Computed values

- SnZr in Cmcm, no. 63: PET-OMat-S (machine-learned potential) enthalpy of formation -0.46 eV/atom
- IrO2H5Cl6 in C2/c, no. 15: r²SCAN+rVV10 enthalpy of formation -0.83 eV/atom